Calculated properties

tetragonal MnCr₂O₄ (manganese chromium oxide) [I4₁md]
functional: rigid-ion Morse (force field)
remark: doubtful
unit-cell volume (Z = 4): 308.0 Å³
volume per atom: 11.00 Å³

PbSi2O6 [P-31m]
functional: r2SCAN+rVV10
conventional cell volume: 86.76 Å³
number of atoms in the cell: 9
volume per atom: 9.640 Å³

HfRu2In [P4/mmm]
functional: hybrid DFT (HSE06)
volume of the unit cell (4 atoms): 65.50 Å³

rhombohedral CaRu₂HfO₆ (calcium ruthenium hafnium oxide) [R32]
functional: DFT (PBE)
cell volume (hexagonal axes): 337.2 Å³
number of atoms in the cell: 30

orthorhombic intermetallic MoIr₅ [Cmmm]
functional: DFT (r2SCAN)
cell volume: 173.5 Å³
number of formula units Z: 2

antigorite (H₆₂Mg₄₈O₁₄₇Si₃₄)
functional: revPBE
cell volume: 3172 Å³
number of formula units Z: 1

rhombohedral As₄CdIn₄S [R3m]
functional: DFT (PBE)
unit cell volume (hexagonal axes): 869.4 Å³
number of formula units Z: 3

orthorhombic Ba₂Zn₂Si₃ (barium zinc silicide) [Cmcm]
functional: DFT (r2SCAN)
volume of the unit cell (Z = 4): 659.7 Å³

orthorhombic Cu₂GeSe₃
functional: DFT (r2SCAN)
cell volume (12 atoms): 258.8 Å³

monoclinic Br₄Cl₂HfNa₂ [C2/m]
functional: DFT (r2SCAN)
remark: doubtful: two programs disagree under PBEsol
unit-cell volume (Z = 2): 548.4 Å³
volume per atom: 30.47 Å³

tetragonal ordered Ga₀.₂₅In₀.₅Al₀.₂₅N [P4/mmm]
functional: DFT (PBEsol)
volume of the conventional unit cell (8 atoms): 87.68 Å³

rhombohedral CuSbSnTe [R3m]
functional: MS-PBEl
volume of the conventional unit cell (hexagonal axes, Z = 3): 358.9 Å³

cubic intermetallic Nb₃Rh [Fm-3m]
functional: PET-MAD-S 1.6 (machine-learned potential)
cell volume (16 atoms): 268.2 Å³
volume per atom: 16.76 Å³

MgMn3F8 [Pm-3m]
functional: r2SCAN+U
cell volume V (Z = 1): 134.0 Å³

ZrMo5N6 [C2/m]
functional: PET-OMAD-S (machine-learned potential)
conventional cell volume (Z = 2): 243.3 Å³
volume per atom: 10.14 Å³

cubic Au [Fm-3m]
functional: PW91
cell volume: 73.01 Å³
number of atoms in the cell: 4
volume per atom: 18.25 Å³